Simulation summary

When the (001) surface of TaIr5Al4 in P4/mmm is calculated with r²SCAN+rVV10, the surface energy is 3.05 J/m².
We ran r²SCAN+U on CoMnFeP3O12 in No. 6 and found that its E above hull is 30 meV/atom and its density is 3.69 g/cm3.
When Ag2BeSiS4 in No. 82 is calculated with DFT (r2SCAN), the computed minimum direct energy gap is 2.847 eV.
When CoTh2C in No. 63 is calculated with DFT (r2SCAN), the energy width ΔE of the hyperbolic window is 0.02 eV and the interband ε_2 averaged over 800–2500 nm is 38.
We ran DFT (r2SCAN) on YCuSe2 in P3m1 and found that its electron Fröhlich coupling constant is 1.01, its electron polaron stabilization energy is 27 meV, its electron-polaron mass m_pol is 0.90 mₑ, its dimensionless Fröhlich hole–phonon coupling constant is 0.764, its E_b (hole polaron) is 20 meV and its polaron mass for holes is 0.57 mₑ.
We ran DFT (r2SCAN) on FeMnTaTi in No. 216 and found that its ⟨q_Bader⟩(Ti) is 1.35 e, its ⟨q_Bader⟩(Ta) is 0.67 e, its ⟨q_Bader⟩(Mn) is -0.83 e and its ⟨q_Bader⟩(Fe) is -1.18 e.
When electrons in CuNbN2 in R-3m is calculated with r²SCAN with spin–orbit coupling (remark: The undoped crystal's own electrons and holes change the coefficient by 10 μV/K or more up to 10¹⁸ per cm³ at 600 K and up to 10¹⁹ at 900 K, and the second set's often at heavier doping and lower temperature too. Those values hang on the gap, and on giving electrons and holes the same relaxation time. r2SCAN usually makes a gap too narrow. HSE06 gives these bands a gap of 1.12 eV), the maximum power factor divided by relaxation time at 300 K is 12 ×10¹⁰ W/(m K² s), the maximum power factor divided by relaxation time at 600 K is 44 ×10¹⁰ W/(m K² s) and the maximum power factor divided by relaxation time at 900 K is 86 ×10¹⁰ W/(m K² s).
We ran DFT (r2SCAN) on ScIn2Al in P4/mmm and found that its N(E_F) is 0.43 per eV per atom.
We ran hybrid DFT (HSE06) on GaSc4N5 in No. 12 and found that its lattice parameter along the a axis is 10.38 Å, its b is 3.141 Å, its c-axis lattice parameter is 7.675 Å, its density is 4.849 g/cm3, its mean NN distance is 2.201 Å and its conventional unit-cell parameter β is 119.0 °.
We ran r²SCAN+rVV10 with HSE06 band edges on the point defect S(i) in In2SrS4 in No. 70 and found that its PL FWHM (300 K, hole capture, initial charge -2) is 0.47 eV.
When MnNiMg6O8 in No. 123 (at 600 K) is calculated with r²SCAN+U, the frequency ω at which the normalized cumulative κ_L of 100 nm grains reaches 50% is 153 cm⁻¹ and the frequency ω at which the normalized cumulative κ_L of 100 nm grains reaches 90% is 347 cm⁻¹.
We ran DFT (r2SCAN) on Tb5Si3B in No. 193 and found that its Si-site V_zz is 3.32 ×10²¹ V/m², its η of the EFG at Si is 0.33, its B-site V_zz is 0.57 ×10²¹ V/m², its η of the EFG at B is 0.00, its B NQCC (absolute value) is 0.560 MHz and its maximum boron nuclear quadrupole resonance (NQR) frequency is 0.280 MHz.